Simulation summary

Tb2Co7B3 (P6/mmm) by r²SCAN → elongation of the crystal's equilibrium form 1, flatness of the equilibrium crystal shape 1.07, weighted surface energy of the Wulff shape 2.29 J/m^2, energy of formation of a 5 nm nanocrystal -0.122 eV per atom, equilibrium morphology sphericity 0.97
ScTaN$_2$ (P6$_3$/mmc) by r²SCAN → elongation of the crystal's equilibrium form 1.2, flatness of the equilibrium crystal shape 1, Wulff area ratio A$_{hkl}$/A$_{total}$ for the dominant form 37 %, weighted surface energy of the Wulff shape 2.57 J/m^2, energy of formation of a 5 nm nanocrystal -1.650 eV per atom, equilibrium morphology sphericity 0.95
BaZnO$_2$ (P3$_1$21) by r²SCAN → elongation of the crystal's equilibrium form 1, flatness of the equilibrium crystal shape 1.16, Wulff area ratio A$_{hkl}$/A$_{total}$ for the dominant form 22 %, weighted surface energy of the Wulff shape 0.91 J/m^2, energy of formation of a 5 nm nanocrystal -2.144 eV per atom, equilibrium morphology sphericity 0.967
MgPd$_4$Au$_4$ (I4/mmm) by r²SCAN → elongation of the crystal's equilibrium form 1, flatness of the equilibrium crystal shape 1.001, weighted surface energy of the Wulff shape 1.26 J/m^2, energy of formation of a 5 nm nanocrystal -0.136 eV per atom, equilibrium morphology sphericity 0.93
CaCe$_3$Se$_4$ (C2/m) by r2SCAN+rVV10 → elongation of the crystal's equilibrium form 1.01, flatness of the equilibrium crystal shape 1.01, weighted surface energy of the Wulff shape 0.711 J/m^2, energy of formation of a 5 nm nanocrystal -1.981 eV per atom, equilibrium morphology sphericity 0.81